- Sr2CaTe3 [P-3m1], at 600 K: r2SCAN+rVV10 lattice contribution to the thermal conductivity 3.0 W/(m K), lattice thermal conductivity κ_pure of isotopically pure material 3.1 W/(m K), lattice thermal conductivity at a grain size of 100 nm 2.4 W/(m K), phononic thermal diffusivity 2.6 mm²/s, isochoric heat capacity Cv 1.17 MJ/(m³ K), heat-capacity-weighted anharmonic phonon linewidth as a percentage of frequency 2.8
- Sr2SnO4 [#138], temperature: 300 K: r²SCAN κph ∥ a 2.8 W/(m K), κph ∥ b 2.8 W/(m K), lattice part of the thermal conductivity along c 1.6 W/(m K)
- ordered AlAs0.5P0.5 [#122], temperature: 600 K: r²SCAN lattice contribution to the thermal conductivity 19 W/(m K), lattice thermal conductivity κ_pure of isotopically pure material 19 W/(m K), lattice thermal conductivity at a grain size of 100 nm 8.5 W/(m K), phononic thermal diffusivity 11 mm²/s, isochoric heat capacity Cv 1.83 MJ/(m³ K), heat-capacity-weighted anharmonic phonon linewidth as a percentage of frequency 0.89
- Zn2NI [#62], temperature: 300 K: r²SCAN κph ∥ a 1.6 W/(m K), κph ∥ b 1.9 W/(m K), lattice part of the thermal conductivity along c 1.4 W/(m K)